Simulation summary

Crystal, Symmetry, Case, Theory, G0W0 quasiparticle band gap with an HSE06 starting point [eV], "Minimum direct quasiparticle gap within a single spin channel (G_0W_0, HSE06 starting point) [eV]", Valence band edge spin splitting (HSE06+G0W0) [eV]
Cu2NiHfO6, R3, start: HSE06, G0W0@HSE06, 2.13, 2.27, 0.10